VRu3Si2 in Cmcm, element: Ru
functional: r2SCAN, calibrated
chemical isomer shift δ for ⁹⁹Ru: -0.37 mm/s